We ran r2SCAN+rVV10 on Al₂BaCl₈ (P2/c, monoclinic) and found that its effective mass m_n* for electrons 3° away from the c axis is 0.45 mₑ, its electron effective mass m_e* along the b direction is 0.59 mₑ and its m_n* at 3° to the bc-plane normal is 0.91 mₑ.

We ran r2SCAN meta-GGA on O₃SeSr (Pnma, orthorhombic) and found that its effective electron mass in the c direction is 1.7 mₑ, its electron effective mass m_e* along the b direction is 2.8 mₑ and its electron effective mass along the a axis is 8.1 mₑ.